Calculated properties

Q: What does PBEsol+U give for TaSbO<sub>5</sub> (Amm2, No. 38)?
A: The unit cell volume (14 atoms) is 197.5 Å³.